Calculated properties

[r²SCAN] Ba5Tm8Zn4O21 (space group I4/m): vibrational entropy (50 K) = 76 J/(mol K), vibrational entropy (100 K) = 270 J/(mol K), vibrational entropy (200 K) = 642 J/(mol K), vibrational entropy (298 K) = 939 J/(mol K), vibrational entropy (600 K) = 1539 J/(mol K), vibrational entropy (1000 K) = 2010 J/(mol K)
[r²SCAN] Sr2InGaO5 (space group Cmc2_1, no. 36): vibrational entropy (50 K) = 13.5 J/(mol K), vibrational entropy (100 K) = 53.1 J/(mol K), vibrational entropy (200 K) = 136.8 J/(mol K), vibrational entropy (298 K) = 204.3 J/(mol K), vibrational entropy (600 K) = 344.7 J/(mol K), vibrational entropy (1000 K) = 455.4 J/(mol K)